At the r²SCAN-L level, BaInAu<sub>2</sub>Zn (I-4m2, tetragonal) shows a cell volume V of 251.9 Å³, a number of formula units Z of 2 and a volume per atom of 25.19 Å³.
According to r²SCAN+U, Na2NiInO4 (P2/m) has a unit-cell volume of 89.28 Å³ and a number of formula units Z of 1.
According to GGA-PBEsol, Ag2PdPbO4 (I-4m2) has a cell volume of 214.4 Å³ and a number of formula units Z of 2.
According to optB88-vdW, Heusler LiPd2Ge (Fm-3m) has a cell volume (16 atoms) of 224.6 Å³.
According to HSE06+D3, HfPt3Se8 (C2/m) has a unit-cell volume of 557.0 Å³ and a number of formula units Z of 2.
At the MACE-MPA-0 (machine-learned potential) level, HfZrC<sub>2</sub> (P-6m2, hexagonal) shows a unit cell volume of 51.33 Å³ and a number of atoms in the cell of 4.
According to r²SCAN, Ni<sub>4</sub>Rh (I4/m, tetragonal) has a cell volume (10 atoms) of 112.9 Å³ and a volume per atom of 11.29 Å³.
At the r²SCANh level, SiSe (C2/m) shows a conventional cell volume of 220.4 Å³ and a number of formula units Z of 4.
At the r²SCAN level, Ba<sub>3</sub>SrAg<sub>4</sub>Se<sub>6</sub> (Cm, monoclinic) shows a unit cell volume (28 atoms) of 782.2 Å³ and a volume per atom of 27.94 Å³.
At the LDA level, YTlBr<sub>4</sub> (Cmmm, orthorhombic) shows a cell volume V of 422.6 Å³, a number of formula units Z of 2 and a volume per atom of 35.22 Å³.
At the r²SCAN+rVV10 level, Mg<sub>2</sub>CdTe<sub>3</sub> (Cc, monoclinic) shows a unit cell volume of 810.5 Å³ and a number of formula units Z of 4.
According to GGA-PBEsol, BaTiO<sub>2</sub>Te (I4mm, tetragonal) has a unit cell volume of 185.6 Å³ and a number of atoms in the cell of 10.